Computed values

When Rb2TlNbCl6 (I4/m) is calculated with r²SCAN+rVV10, the hull distance is 59 meV/atom, the cohesive energy E_c is 3.65 eV/atom, the density is 3.67 g/cm3 and the formation energy with SOC is -1.769 eV/atom.
When Na3PuI6 (C2) is calculated with r²SCAN+rVV10, the hull distance is 9 meV/atom, the cohesive energy E_c is 3.02 eV/atom, the density is 4.68 g/cm3 and the formation energy with SOC is -1.413 eV/atom.
We ran r2SCAN meta-GGA on Bi2Pd2O7 (Fd-3m) and found that its hull distance is 27 meV/atom, its cohesive energy E_c is 3.84 eV/atom, its density is 8.81 g/cm3 and its formation energy with SOC is -0.782 eV/atom.
We ran r²SCAN+rVV10 on KNa2PuI6 (R3) and found that its hull distance is 36 meV/atom, its cohesive energy E_c is 3.03 eV/atom, its density is 4.40 g/cm3 and its formation energy with SOC is -1.445 eV/atom.